When p-type transport in δ-yttrium sulfide is calculated with HSE06 with spin–orbit coupling, the peak thermoelectric power factor per relaxation time at 300 K is 2.8 ×10¹⁰ W/(m K² s), the peak thermoelectric power factor per relaxation time at 600 K is 6.0 ×10¹⁰ W/(m K² s) and the peak thermoelectric power factor per relaxation time at 900 K is 10 ×10¹⁰ W/(m K² s). We ran r2SCAN with spin–orbit coupling on holes in Rb2PdI2Br4 [I4/mmm] (remark: The undoped crystal's own electrons and holes change the coefficient by 10 μV/K or more up to 10¹⁸ per cm³ at 300 K, up to 10¹⁹ at 600 K and up to 10²⁰ at 900 K, and the second set's often at heavier doping and lower temperature too. Those values, of which some even have their sign reversed, hang on the gap, and on giving electrons and holes the same relaxation time. r2SCAN usually makes a gap too narrow. HSE06 gives these bands a gap of 0.85 eV) and found that its peak τ-scaled power factor σS²/τ at 300 K under the constraint abs(S) ≥ 100 μV K⁻¹ is 7.3 ×10¹⁰ W/(m K² s). We ran HSE06 with spin–orbit coupling on p-type transport in tetragonal ordered SrTe$_{0.8}$Se$_{0.2}$ [I4/mmm] and found that its peak thermoelectric power factor per relaxation time at 300 K is 4.0 ×10¹⁰ W/(m K² s), its peak thermoelectric power factor per relaxation time at 600 K is 10 ×10¹⁰ W/(m K² s) and its peak thermoelectric power factor per relaxation time at 900 K is 17 ×10¹⁰ W/(m K² s). When electrons as charge carriers in tetragonal Zr$_{2}$FePdBi$_{2}$ [I$\bar{4}$2d] is calculated with HSE06 with spin–orbit coupling, the peak τ-scaled power factor σS²/τ at 300 K under the constraint abs(S) ≥ 100 μV K⁻¹ is 6.4 ×10¹⁰ W/(m K² s). When holes in calcite-type AlBO3 [R-3c] is calculated with HSE06 with spin–orbit coupling, the peak thermoelectric power factor per relaxation time at 300 K is 15 ×10¹⁰ W/(m K² s), the peak thermoelectric power factor per relaxation time at 600 K is 43 ×10¹⁰ W/(m K² s) and the peak thermoelectric power factor per relaxation time at 900 K is 63 ×10¹⁰ W/(m K² s). We ran r2SCAN with spin–orbit coupling on p-type transport in tetragonal K$_{2}$MgCl$_{4}$ [I4/mmm] and found that its peak thermoelectric power factor per relaxation time at 300 K is 10 ×10¹⁰ W/(m K² s), its peak thermoelectric power factor per relaxation time at 600 K is 20 ×10¹⁰ W/(m K² s) and its peak thermoelectric power factor per relaxation time at 900 K is 24 ×10¹⁰ W/(m K² s). We ran r2SCAN with spin–orbit coupling on electrons in Cd5Te4S [R3m] (remark: The undoped crystal's own electrons and holes change the coefficient by 10 μV/K or more up to 10¹⁸ per cm³ at 900 K, and the second set's often at heavier doping and lower temperature too. Those values hang on the gap, and on giving electrons and holes the same relaxation time. r2SCAN usually makes a gap too narrow. HSE06 gives these bands a gap of 0.84 eV) and found that its peak thermoelectric power factor per relaxation time at 300 K is 1.2 ×10¹⁰ W/(m K² s), its peak thermoelectric power factor per relaxation time at 600 K is 3.3 ×10¹⁰ W/(m K² s) and its peak thermoelectric power factor per relaxation time at 900 K is 5.6 ×10¹⁰ W/(m K² s). We ran r2SCAN with spin–orbit coupling on electrons as charge carriers in monoclinic BaWO$_{4}$ (barium tungstate) [P2$_{1}$/c] (remark: The electrons are so heavy that they may hop rather than move in bands, which the calculation assumes) and found that its peak thermoelectric power factor per relaxation time at 300 K is 4.0 ×10¹⁰ W/(m K² s). When electrons in BiSbTe3 [P21/m] is calculated with r2SCAN with spin–orbit coupling (remark: The undoped crystal's own electrons and holes change the coefficient by 10 μV/K or more up to 10¹⁸ per cm³ at 300 K, up to 10¹⁹ at 600 K and up to 10²⁰ at 900 K, and the second set's often at heavier doping and lower temperature too. Those values hang on the gap, and on giving electrons and holes the same relaxation time. r2SCAN usually makes a gap too narrow. HSE06 gives these bands a gap of 0.33 eV), the peak thermoelectric power factor per relaxation time at 300 K is 8.0 ×10¹⁰ W/(m K² s), the peak thermoelectric power factor per relaxation time at 600 K is 16 ×10¹⁰ W/(m K² s) and the peak thermoelectric power factor per relaxation time at 900 K is 18 ×10¹⁰ W/(m K² s). We ran HSE06 with spin–orbit coupling on p-type transport in monoclinic ZrGe$_{2}$F$_{8}$ [C2/m] and found that its peak thermoelectric power factor per relaxation time at 300 K is 18 ×10¹⁰ W/(m K² s), its peak thermoelectric power factor per relaxation time at 600 K is 28 ×10¹⁰ W/(m K² s) and its peak thermoelectric power factor per relaxation time at 900 K is 30 ×10¹⁰ W/(m K² s). We ran HSE06 with spin–orbit coupling on electrons in HfZr2Pd4Sb4 [I-42m] and found that its peak τ-scaled power factor σS²/τ at 300 K under the constraint abs(S) ≥ 100 μV K⁻¹ is 8.4 ×10¹⁰ W/(m K² s). When electrons as charge carriers in rhombohedral Tl$_{2}$Sr(SeO$_{4}$)$_{2}$ [R$\bar{3}$m] is calculated with r2SCAN with spin–orbit coupling, the peak τ-scaled power factor σS²/τ at 300 K under the constraint abs(S) ≥ 100 μV K⁻¹ is 4.9 ×10¹⁰ W/(m K² s) and the peak τ-scaled power factor σS²/τ at 600 K under the constraint abs(S) ≥ 100 μV K⁻¹ is 15 ×10¹⁰ W/(m K² s).